Simulation summary

Within r²SCAN, the (001) surface plane of kukharenkoite-(La) (Ba2LaC3O9F) (outermost layer O, subsurface C, from the bulk band edges) is found to have an E_vac − E_CBM of 1.2 eV.
Within r²SCAN, the (10-1) surface plane of TiZrO4 (P2/c, no. 13) (outermost layer O, subsurface ZrTiO2, from the bulk band edges) is found to have an E_vac − E_CBM of 3.9 eV.
Within r²SCAN, the (011) surface plane of CrN (Immm, no. 71) (outermost layer a half layer of Cr, subsurface N, from the bulk band edges) is found to have an E_vac − E_CBM of 4.0 eV.
Within r²SCAN, the (010) surface plane of Bi3SbSe6 (P21/m, no. 11) (6.1 Å thick film) (remark: doubtful: the cells may differ in a second way, such as a distortion that only some of them made, so their differences needn't come from the stated change) is found to have an E_vac − E_CBM of 4.0 eV.
Within r²SCAN, the (101) surface of Cu2AlBSe4 (I-4) (ending in Cu over Se, from the bulk band edges) is found to have an E_vac − E_CBM of 3.2 eV.
Within HSE06, the (01-1) surface plane of MnBaP2O7 (P-1, no. 2) (outermost layer O, subsurface O and Ba, from the bulk band edges) is found to have an E_vac − E_CBM of 0.5 eV.
Within r²SCAN+rVV10, the (11-20) surface plane of CdCrO6I (P312, no. 149) (5.1 Å thick film) (remark: not the ground state) is found to have an E_vac − E_CBM of 5.2 eV.
The (11-20) surface plane of Zn7CaO8 (P3m1, no. 156) (outermost layer O, subsurface Zn4O2, from the bulk band edges) was studied in HSE06, where its E_vac − E_CBM equals 4.4 eV.
The (001) surface plane of La3ONSe2 (C2/m, no. 12) (outermost layer Se, subsurface La, from the bulk band edges) was studied in r²SCAN, where its E_vac − E_CBM equals 3.3 eV.
Within r²SCAN, a 2D slab of Hf3S4Se2 is found to have an E_vac − E_CBM of 5.0 eV.
Within HSE06, the (2-1-16) surface of Si5O(PO4)6 (R-3) (ending in O (out of 3 O) over 2 O, SiO, 2 O (out of 3 O) and O, from the bulk band edges) is found to have an E_vac − E_CBM of 3.6 eV.
The (101) surface plane of Ti2SrBaO6 (P4/mmm, no. 123) (outermost layer a half layer of SrO, subsurface TiO2, from the bulk band edges) was studied in HSE06, where its E_vac − E_CBM equals 2.9 eV.
The (001) surface plane of RbC2N7O6 (P-1, no. 2) (outermost layer O, subsurface N, from the bulk band edges) was studied in r²SCAN, where its E_vac − E_CBM equals 5.0 eV.
The (10-11) surface of SrSbAsO6 (P312) (ending in O over O and As, from the bulk band edges) was studied in r²SCAN, where its E_vac − E_CBM equals 4.2 eV.
Within r²SCAN, the (010) surface plane of wurtz-kesterite SnCoLi2S4 (outermost layer S, subsurface LiCoS, from the bulk band edges) is found to have an E_vac − E_CBM of 4.3 eV.
The (010) surface of SrCa(CO3)2 (Pmc21) (ending in O over 2 O, from the bulk band edges) was studied in HSE06, where its E_vac − E_CBM equals 0.3 eV.
Within HSE06, the (011) surface plane of Gd5La3O12 (I212121, no. 24) (outermost layer O, subsurface GdO2 and 2 La, from the bulk band edges) is found to have an E_vac − E_CBM of 0.1 eV.
Within r²SCAN, the (10-10) surface plane of ScBiO3 (R3c, no. 161) (outermost layer O, subsurface O and BiSc, from the bulk band edges) is found to have an E_vac − E_CBM of 2.4 eV.
Within HSE06, the (10-1) surface plane of SnC2O4 (C2/c, no. 15) (outermost layer O, subsurface O and C, from the bulk band edges) is found to have an E_vac − E_CBM of 3.8 eV.
The (001) surface of Sr2InIrO6 (P21/c) (ending in 2 O over InIr, from the bulk band edges) was studied in r²SCAN, where its E_vac − E_CBM equals 4.3 eV.
Within HSE12s, the (100) surface of GdVO4 (I41/amd) (3.6 Å film) is found to have an E_vac − E_CBM of 3.2 eV.
The (110) surface plane of wurtz-stannite ZnAg2SiS4 (10.0 Å thick film) was studied in HSE06, where its E_vac − E_CBM equals 3.2 eV.
The (102) surface plane of ZnHgMg2S4 (I-42m, no. 121) (outermost layer ZnHgMg2S4, subsurface ZnHgMg2S4, from the bulk band edges) was studied in r²SCAN, where its E_vac − E_CBM equals 4.3 eV.
Within r²SCAN+U, the (001) surface of BaCoTeO6 (C2) (ending in half a plane of Ba over 3 O, from the bulk band edges) is found to have an E_vac − E_CBM of 2.0 eV.
The (010) surface plane of WCaBa2O6 (C2/m, no. 12) (5.9 Å thick film) was studied in WC, where its E_vac − E_CBM equals 1.4 eV.
Within r²SCAN+rVV10, the (010) surface plane of Zr2Sb2S7 (Imm2, no. 44) (outermost layer S, subsurface Sb and 2 S, from the bulk band edges) is found to have an E_vac − E_CBM of 5.0 eV.
The (010) surface of Yb2(C2O4)(HPO3)2·4H2O (P-1) (ending in H over O, O, H, H and P, from the bulk band edges) was studied in HSE06, where its E_vac − E_CBM equals 3.6 eV.
The (001) surface of KSbF6 (Fm-3m) (9.0 Å film) was studied in HSE06@PBE, where its E_vac − E_CBM equals 3.7 eV.
The (11-1) surface plane of Zn2Si2As3P (C2, no. 5) (outermost layer ZnSiAsP, subsurface ZnAs, from the bulk band edges) was studied in HSE06, where its E_vac − E_CBM equals 3.7 eV.
The (110) surface plane of MnCs3F7 (P4/mbm, no. 127) (outermost layer a half layer of Cs2F2, subsurface Cs, from the bulk band edges) was studied in r²SCAN+U, where its E_vac − E_CBM equals 3.3 eV.
Within r²SCAN, the (10-10) surface of SrGaGeH (P3m1) (ending in GaH over Ge, from the bulk band edges) is found to have an E_vac − E_CBM of 4.3 eV.
Within r²SCAN+rVV10, the (211) surface plane of CsCl-type CsI (Pm-3m, no. 221) (outermost layer CsI, subsurface CsI, from the bulk band edges) is found to have an E_vac − E_CBM of 0.9 eV. Measurements on CsI (Pm-3m) find a surface electron affinity of 0.1 eV.